Computed values

Ni<sub>2</sub>Zn<sub>3</sub>Ge (space group Fd-3m) was studied in r2SCAN, where its (1/ρ)(dρ/dT) at 300 K equals 0.36 % per K, its volume resistivity at 77 K equals 2.9 μΩ-cm, its 8 nm wire resistivity at 300 K along the best of three axes equals 31 μΩ-cm, its 300 K current-weighted mean free path of conduction electrons equals 8.0 nm, its Drude lifetime τ<sub>D</sub> at T = 300 K equals 12 fs and its electronic part of the thermal conductivity at 300 K derived from the electrical resistivity via the W–F law equals 43 W/m-K.
Pd<sub>5</sub>Si<sub>2</sub> (space group C2/c) was studied in r2SCAN, where its (1/ρ)(dρ/dT) at 300 K equals 0.35 % per K, its volume resistivity at 77 K equals 5.6 μΩ-cm, its 8 nm wire resistivity at 300 K along the best of three axes equals 51 μΩ-cm, its 300 K current-weighted mean free path of conduction electrons equals 7.4 nm, its Drude lifetime τ<sub>D</sub> at T = 300 K equals 11 fs and its electronic part of the thermal conductivity at 300 K derived from the electrical resistivity via the W–F law equals 26 W/m-K.
Within r2SCAN, Ti<sub>4</sub>PdZn (space group P4/mmm) is found to have a (1/ρ)(dρ/dT) at 300 K of 0.37 % per K, a volume resistivity at 77 K of 5.5 μΩ-cm, a 8 nm wire resistivity at 300 K along the best of three axes of 42 μΩ-cm, a 300 K current-weighted mean free path of conduction electrons of 3.8 nm, a Drude lifetime τ<sub>D</sub> at T = 300 K of 10 fs and an electronic part of the thermal conductivity at 300 K derived from the electrical resistivity via the W–F law of 20 W/m-K.
Within PBEsol+SOC, hexagonal close-packed Os is found to have a (1/ρ)(dρ/dT) at 300 K of 0.37 % per K, a volume resistivity at 77 K of 1.0 μΩ-cm, a 8 nm wire resistivity at 300 K along the best of three axes of 8.8 μΩ-cm, a 300 K current-weighted mean free path of conduction electrons of 7.9 nm, a Drude lifetime τ<sub>D</sub> at T = 300 K of 9.7 fs and an electronic part of the thermal conductivity at 300 K derived from the electrical resistivity via the W–F law of 95 W/m-K.
Ba<sub>3</sub>Al<sub>2</sub>Sn<sub>2</sub> (space group Immm) was studied in r2SCAN, where its (1/ρ)(dρ/dT) at 300 K equals 0.35 % per K, its volume resistivity at 77 K equals 18 μΩ-cm, its 8 nm wire resistivity at 300 K along the best of three axes equals 71 μΩ-cm, its 300 K current-weighted mean free path of conduction electrons equals 5.8 nm, its Drude lifetime τ<sub>D</sub> at T = 300 K equals 13 fs and its electronic part of the thermal conductivity at 300 K derived from the electrical resistivity via the W–F law equals 7.6 W/m-K.